DFT results

crystal  symmetry  theory  result
cubic aluminum nitride  F-43m, no. 216  r²SCAN0  volume of the unit cell 82.04 Å³; number of formula units Z 4
BiBO3  P213  r²SCAN  volume of the unit cell (Z = 4) 451.6 Å³
Al2PAs  R3m, no. 160  GFN1-xTB (tight binding)  volume of the unit cell (hexagonal axes, 12 atoms) 257.4 Å³
CaCuBi  F-43m, no. 216  PBEsol  volume of the unit cell 284.6 Å³; number of formula units Z 4; volume per atom 23.72 Å³
Ga2AlAsSeS2  Cm, no. 8  PET-OMAD-S (machine-learned potential)  volume of the unit cell (Z = 2) 316.2 Å³
Ge4S2SeTe  Pm, no. 6  r²SCAN+rVV10  volume of the unit cell 188.9 Å³; number of formula units Z 1; volume per atom 23.61 Å³
Mo11Fe2Ni13  R-3m  PBE  volume of the unit cell (hexagonal axes, Z = 3) 999.2 Å³
cesium aluminate  I41/amd, no. 141  MACE-MPA-0 (machine-learned potential)  volume of the unit cell (16 atoms) 277.5 Å³; volume per atom 17.34 Å³
CaAgAlF6  P-31c, no. 163  r²SCAN  volume of the unit cell 249.7 Å³; number of atoms in the cell 18
V2S  P4/nmm, no. 129  r²SCAN  volume of the unit cell (Z = 2) 88.50 Å³
BaTiO3  R-3  MACE-MPA-0 (machine-learned potential)  volume of the unit cell (hexagonal axes) 441.4 Å³; number of atoms in the cell 30
Ca2Pd3RhGe2P2  C2, no. 5  MACE-MPA-0 (machine-learned potential)  volume of the unit cell 355.3 Å³; number of atoms in the cell 20; volume per atom 17.76 Å³
dhcp La  P63/mmc  r²SCAN  volume of the unit cell (4 atoms) 149.3 Å³
antimony pentafluoride  I4/m, no. 87  rev-vdW-DF2  volume of the unit cell (12 atoms) 167.4 Å³
AgAu2Bi  P4/mmm, no. 123  r²SCAN  volume of the unit cell 81.72 Å³; number of formula units Z 1
Cd2SnSiSb4  I-42m, no. 121  SG4  volume of the unit cell 510.1 Å³; number of atoms in the cell 16